DFT results

Within DFT-r2SCAN, CaMnTiN3 in Imm2 is found to have a largest atomic moment of 2.90 μB, a magnetisation of 0.00 T and a lead of parallel spins over the best other order of -147 meV per magnetic atom.